Calculated properties

Calculations on Hf6Rh5Zn (Immm) with r2SCAN meta-GGA yield an unscreened intraband plasma energy of 3.74 eV, a minimum unscreened ħω_p over polarizations of 3.10 eV, a position of the lowest plasmon resonance of 12.56 eV, a −Re(ε)/Im(ε) at a wavelength of 633 nm of 0.46, a percentage of solar radiation absorbed by an opaque slab of 40 % and a T_vis of a 10 nm film of 43 %.
With r2SCAN meta-GGA, we obtain for Y3PdAg2 (P4/mmm) an unscreened intraband plasma energy of 5.18 eV, a minimum unscreened ħω_p over polarizations of 4.90 eV, a position of the lowest plasmon resonance of 11.41 eV, a −Re(ε)/Im(ε) at a wavelength of 633 nm of 0.59, a percentage of solar radiation absorbed by an opaque slab of 38 % and a T_vis of a 10 nm film of 53 %.
Calculations on Ca3ScAl8 (P3m1) with r2SCAN meta-GGA yield an unscreened intraband plasma energy of 4.18 eV, a minimum unscreened ħω_p over polarizations of 4.08 eV, a position of the lowest plasmon resonance of 13.59 eV, a −Re(ε)/Im(ε) at a wavelength of 633 nm of 0.04, a percentage of solar radiation absorbed by an opaque slab of 35 % and a T_vis of a 10 nm film of 20 %.
With r2SCAN meta-GGA, we obtain for Sc6Zn5Ga (Cmmm) an unscreened intraband plasma energy of 3.78 eV, a minimum unscreened ħω_p over polarizations of 3.61 eV, a position of the lowest plasmon resonance of 13.54 eV, a percentage of solar radiation absorbed by an opaque slab of 48 %, a T_vis of a 10 nm film of 27 % and a hyperbolic window width of 0.00 eV.
With r2SCAN meta-GGA, we obtain for ScZrIn (P63/mmc) an unscreened intraband plasma energy of 1.54 eV, a position of the lowest plasmon resonance of 14.02 eV, a percentage of solar radiation absorbed by an opaque slab of 48 %, a T_vis of a 10 nm film of 29 % and an average interband dielectric loss factor ε″ over the 800–2500 nm band of 34.
With r2SCAN meta-GGA, we obtain for ScAu4 (I4/m) an unscreened intraband plasma energy of 4.73 eV, a minimum unscreened ħω_p over polarizations of 4.63 eV, a position of the lowest plasmon resonance of 11.00 eV, a −Re(ε)/Im(ε) at a wavelength of 633 nm of 0.03, a percentage of solar radiation absorbed by an opaque slab of 43 % and a T_vis of a 10 nm film of 20 %.
Calculations on NiPt2Au (P4/mmm) with r2SCAN meta-GGA yield an unscreened intraband plasma energy of 6.70 eV, a minimum unscreened ħω_p over polarizations of 6.18 eV, a position of the lowest plasmon resonance of 23.72 eV, a −Re(ε)/Im(ε) at a wavelength of 633 nm of 0.64, a percentage of solar radiation absorbed by an opaque slab of 28 % and a T_vis of a 10 nm film of 22 %.
With r2SCAN meta-GGA, we obtain for LaMgAuSn (F-43m) an unscreened intraband plasma energy of 2.53 eV, a position of the lowest plasmon resonance of 12.17 eV, a −Re(ε)/Im(ε) at a wavelength of 633 nm of 0.30, a percentage of solar radiation absorbed by an opaque slab of 35 %, a T_vis of a 10 nm film of 25 % and an average interband dielectric loss factor ε″ over the 800–2500 nm band of 46.
Calculations on Sr4Ag3Zn (Pmm2) with r2SCAN meta-GGA yield an unscreened intraband plasma energy of 3.65 eV, a minimum unscreened ħω_p over polarizations of 3.00 eV, a position of the lowest plasmon resonance of 4.30 eV, a width of the transparent region above the plasmon frequency of 0.00 eV, a −Re(ε)/Im(ε) at a wavelength of 633 nm of 0.85 and a percentage of solar radiation absorbed by an opaque slab of 31 %.
With r2SCAN meta-GGA, we obtain for YNb2Ir2 (I4/mmm) an unscreened intraband plasma energy of 4.21 eV, a minimum unscreened ħω_p over polarizations of 3.85 eV, a position of the lowest plasmon resonance of 14.67 eV, a percentage of solar radiation absorbed by an opaque slab of 49 %, a T_vis of a 10 nm film of 25 % and a hyperbolic window width of 0.00 eV.
With r2SCAN meta-GGA, we obtain for MgAl2 (P6_3/mmc) an unscreened intraband plasma energy of 6.20 eV, a minimum unscreened ħω_p over polarizations of 6.01 eV, a position of the lowest plasmon resonance of 14.18 eV, a −Re(ε)/Im(ε) at a wavelength of 633 nm of 1.6, a percentage of solar radiation absorbed by an opaque slab of 14 % and a T_vis of a 10 nm film of 12 %.
With r2SCAN meta-GGA, we obtain for HfCu3Si2 (C2/m) an unscreened intraband plasma energy of 4.09 eV, a minimum unscreened ħω_p over polarizations of 3.80 eV, a position of the lowest plasmon resonance of 18.01 eV, a percentage of solar radiation absorbed by an opaque slab of 45 %, a T_vis of a 10 nm film of 23 % and a hyperbolic window width of 0.00 eV.